First-principles data

compound & space group & system & functional & remark & result \\
\hline
La2Pt4CuSi3 & P-4m2 & - & r2SCAN meta-GGA & - & L* 74; a* 2; b* coordinate in CIELAB colour space 1; chroma (C*_ab) 2 \\
AgMgNiF6 & C2/c, #15 & - & HSE06 hybrid DFT & - & maximum magnitude of the atomic-sphere moment μ(Ni) 1.72 Bohr magnetons; maximum magnitude of the atomic-sphere moment μ(Ag) 0.65 Bohr magnetons \\
Ca2HfTiP4 & P2/m & - & r2SCAN meta-GGA & - & volume-specific absorption cross-section σ_abs/V of a small sphere in H₂O (400–700 nm) 15 μm²/μm³; volume-specific absorption cross-section σ_abs/V of a small sphere in H₂O (700–1350 nm) 5.2 μm²/μm³ \\
Ga2SiS & I-42d, #122 & S-on-Si antisite defect & DD-RSH-CAM & further charges may be stable & (2+/0) charge transition level above the VBM 1.52 eV; (2+/0) charge transition level below the CBM 0.60 eV \\
RbBiBr4 & C2/c, #15 & - & HSE06 hybrid DFT & - & calculated minimum direct band gap 4.10 eV; bandgap calculated with spin–orbit coupling (SOC) 2.94 eV; calculated SOC-corrected minimum direct gap 3.00 eV \\
P2TeS6 & R3 & interstitial H, in the growth that favours it most & r²SCAN+rVV10 with HSE06 band edges & further charges may be stable & E_form (E_F at midgap) 1.03 eV \\
Ba3LaTa3O12 & R3m, #160 & - & r2SCAN meta-GGA & has imaginary modes; without LO-TO splitting & highest optical phonon frequency at Γ 855 1/cm \\
η-Mo3Mn3C & - & - & r2SCAN meta-GGA & - & Mo-4d N(E_F) per eV per Mo atom 0.64; Mn-3d N(E_F) per eV per Mn atom 0.47; C-2p N(E_F) per eV per C atom 0.075 \\
Cu2CdSiSe2S2 & Fmm2 & - & r²SCAN+SOC & The undoped crystal's own electrons and holes change the coefficient by 10 μV/K or more up to 10¹⁸ per cm³ at 900 K, and the second set's often at heavier doping and lower temperature too. Those values hang on the gap, and on giving electrons and holes the same relaxation time. r2SCAN usually makes a gap too narrow. HSE06 gives these bands a gap of 1.86 eV & intrinsic Seebeck coefficient along the a axis at 600 K -580 uV/K; intrinsic Seebeck coefficient along the a axis at 900 K -384 uV/K; Seebeck tensor component S_bb at 600 K without doping -672 uV/K; Seebeck tensor component S_bb at 900 K without doping -434 uV/K; intrinsic c-axis thermopower at 600 K -672 uV/K; intrinsic c-axis thermopower at 900 K -452 uV/K \\
Ag2MgGeS4 & I-4, #82 & - & GW (G0W0@r²SCAN) & - & calculated minimum direct band gap 2.64 eV; QP renormalization factor Z_VBM 0.76; quasiparticle weight at the conduction band minimum 0.80; bandgap calculated with spin–orbit coupling (SOC) 2.63 eV; calculated SOC-corrected minimum direct gap 2.63 eV \\
β-MoSi2 & P6222 & -1.5% uniaxial strain along [11-20], other dimensions held & Hartree-Fock & - & calculated band gap E_g 5.40 eV \\
Sr2AlRhO6 & Fm-3m & - & HSE06 hybrid DFT & - & maximum magnitude of the atomic-sphere moment μ(Rh) 0.93 Bohr magnetons; maximum magnitude of the atomic-sphere moment μ(O) 0.11 Bohr magnetons \\